DFT results

1. orthorhombic NbRhIr4 (Cmmm): DFT-r2SCAN plasma frequency 5.46 eV, rms Fermi velocity 5.27 ×10⁵ m/s, resistivity times mean free path 9.46 ×10⁻¹⁶ Ω m², lowest plasma frequency 4.17 eV, highest plasma frequency 6.38 eV, resistivity times mean free path along best axis 7.15 ×10⁻¹⁶ Ω m²
2. trigonal Ag2Au9Zn4 (P-3m1): DFT-r2SCAN plasma frequency 6.98 eV, rms Fermi velocity 10.7 ×10⁵ m/s, resistivity times mean free path 11.3 ×10⁻¹⁶ Ω m², lowest plasma frequency 6.35 eV, highest plasma frequency 7.27 eV, resistivity times mean free path along best axis 10.7 ×10⁻¹⁶ Ω m²
3. tetragonal GdLuHg2 (P4/mmm): DFT-r2SCAN plasma frequency 3.79 eV, rms Fermi velocity 4.18 ×10⁵ m/s, resistivity times mean free path 16.5 ×10⁻¹⁶ Ω m², lowest plasma frequency 2.42 eV, highest plasma frequency 4.32 eV, resistivity times mean free path along best axis 13.0 ×10⁻¹⁶ Ω m²
4. tetragonal SrYSb (I4/mmm): r2SCAN+rVV10 plasma frequency 2.53 eV, rms Fermi velocity 3.74 ×10⁵ m/s, resistivity times mean free path 32.3 ×10⁻¹⁶ Ω m², lowest plasma frequency 1.06 eV, highest plasma frequency 3.00 eV, resistivity times mean free path along best axis 23.5 ×10⁻¹⁶ Ω m²
5. Ti3CuGa2 (P4/mmm): DFT-r2SCAN plasma frequency 3.13 eV, rms Fermi velocity 3.46 ×10⁵ m/s, resistivity times mean free path 18.6 ×10⁻¹⁶ Ω m², lowest plasma frequency 2.95 eV, highest plasma frequency 3.21 eV, resistivity times mean free path along best axis 17.8 ×10⁻¹⁶ Ω m²
6. HoNi2B2C (I4/mmm): DFT-r2SCAN plasma frequency 4.77 eV, rms Fermi velocity 3.99 ×10⁵ m/s, resistivity times mean free path 9.90 ×10⁻¹⁶ Ω m², lowest plasma frequency 4.40 eV, highest plasma frequency 4.94 eV, resistivity times mean free path along best axis 9.31 ×10⁻¹⁶ Ω m²
7. orthorhombic Ti3IrN (Imma): DFT-r2SCAN plasma frequency 3.13 eV, rms Fermi velocity 3.84 ×10⁵ m/s, resistivity times mean free path 20.7 ×10⁻¹⁶ Ω m², lowest plasma frequency 2.82 eV, highest plasma frequency 3.35 eV, resistivity times mean free path along best axis 17.8 ×10⁻¹⁶ Ω m²
8. orthorhombic Y2PdCu3 (Fmmm): DFT-r2SCAN plasma frequency 4.68 eV, rms Fermi velocity 4.90 ×10⁵ m/s, resistivity times mean free path 12.3 ×10⁻¹⁶ Ω m², lowest plasma frequency 3.96 eV, highest plasma frequency 5.08 eV, resistivity times mean free path along best axis 11.0 ×10⁻¹⁶ Ω m²
9. LaMgSi3 (Cmcm): DFT-r2SCAN plasma frequency 3.64 eV, rms Fermi velocity 4.84 ×10⁵ m/s, resistivity times mean free path 19.7 ×10⁻¹⁶ Ω m², lowest plasma frequency 3.03 eV, highest plasma frequency 4.43 eV, resistivity times mean free path along best axis 14.0 ×10⁻¹⁶ Ω m²
10. tetragonal Sr5GeSi2 (I4/mcm): DFT-r2SCAN plasma frequency 1.34 eV, rms Fermi velocity 2.74 ×10⁵ m/s, resistivity times mean free path 79.2 ×10⁻¹⁶ Ω m², lowest plasma frequency 0.59 eV, highest plasma frequency 1.59 eV, resistivity times mean free path along best axis 55.9 ×10⁻¹⁶ Ω m²
11. orthorhombic Ag8GaAl4 (Amm2): DFT-r2SCAN plasma frequency 5.78 eV, rms Fermi velocity 9.10 ×10⁵ m/s, resistivity times mean free path 14.0 ×10⁻¹⁶ Ω m², lowest plasma frequency 4.58 eV, highest plasma frequency 6.56 eV, resistivity times mean free path along best axis 11.3 ×10⁻¹⁶ Ω m²
12. hexagonal Hf4ZnC2Bi (P-6m2): DFT-r2SCAN plasma frequency 4.29 eV, rms Fermi velocity 5.15 ×10⁵ m/s, resistivity times mean free path 15.8 ×10⁻¹⁶ Ω m², lowest plasma frequency 2.13 eV, highest plasma frequency 5.04 eV, resistivity times mean free path along best axis 12.1 ×10⁻¹⁶ Ω m²
13. orthorhombic ScMg3Pd2 (Pmc21): DFT-r2SCAN plasma frequency 4.38 eV, rms Fermi velocity 5.00 ×10⁵ m/s, resistivity times mean free path 14.2 ×10⁻¹⁶ Ω m², lowest plasma frequency 3.91 eV, highest plasma frequency 5.01 eV, resistivity times mean free path along best axis 10.5 ×10⁻¹⁶ Ω m²
14. tetragonal ScZr2InB (P4/mmm): DFT-r2SCAN plasma frequency 2.87 eV, rms Fermi velocity 3.59 ×10⁵ m/s, resistivity times mean free path 21.6 ×10⁻¹⁶ Ω m²
15. orthorhombic NiAuIn2 (Imm2): DFT-r2SCAN plasma frequency 6.47 eV, rms Fermi velocity 8.47 ×10⁵ m/s, resistivity times mean free path 10.6 ×10⁻¹⁶ Ω m², lowest plasma frequency 5.73 eV, highest plasma frequency 7.30 eV, resistivity times mean free path along best axis 8.94 ×10⁻¹⁶ Ω m²
16. rhombohedral Ni3AgSi6 (R-3m): DFT-r2SCAN plasma frequency 5.10 eV, rms Fermi velocity 9.32 ×10⁵ m/s, resistivity times mean free path 17.9 ×10⁻¹⁶ Ω m², lowest plasma frequency 2.56 eV, highest plasma frequency 5.97 eV, resistivity times mean free path along best axis 13.1 ×10⁻¹⁶ Ω m²